{"compound": "MoSe2 on HfS2", "method": "r2SCAN+rVV10 with HSE06 band edges", "band offset CBM(MoSe2) − CBM(HfS2) [eV]": 1.019}
{"compound": "MgI2 on GeI2", "method": "r2SCAN+rVV10 with HSE06 band edges", "band offset CBM(MgI2) − CBM(GeI2) [eV]": 1.08}
{"compound": "monolayer PbO stacked on monolayer SnSe", "method": "r2SCAN+rVV10 with HSE06 band edges", "band offset CBM(PbO) − CBM(SnSe) [eV]": 1.19}
{"compound": "monolayer SnS stacked on monolayer MoTeSe", "method": "r2SCAN+rVV10 with HSE06 band edges", "band offset CBM(SnS) − CBM(MoTeSe) [eV]": 1.070}
{"compound": "monolayer MoTeSe stacked on monolayer PtSSe", "method": "r2SCAN+rVV10 with HSE06 band edges", "band offset CBM(MoTeSe) − CBM(PtSSe) [eV]": -0.255}
{"compound": "monolayer antimonene stacked on monolayer PtTeSe", "method": "r2SCAN+rVV10 with HSE06 band edges", "band offset CBM(antimonene) − CBM(PtTeSe) [eV]": 0.783}
{"compound": "monolayer ZnPS3 stacked on monolayer WSe2", "method": "r2SCAN+rVV10 with HSE06 band edges", "band offset CBM(ZnPS3) − CBM(WSe2) [eV]": 0.179}
{"compound": "monolayer AlOCl stacked on monolayer MoSi2N4", "method": "r2SCAN+rVV10 with HSE06 band edges", "band offset CBM(AlOCl) − CBM(MoSi2N4) [eV]": 2.15}
{"compound": "monolayer MgBr2 stacked on monolayer GaS", "method": "r2SCAN+rVV10 with HSE06 band edges", "band offset CBM(MgBr2) − CBM(GaS) [eV]": 1.36}
{"compound": "monolayer Mo0.5W0.5Se2 stacked on monolayer HfSeS", "method": "r2SCAN+rVV10 with HSE06 band edges", "band offset CBM(Mo0.5W0.5Se2) − CBM(HfSeS) [eV]": 1.02}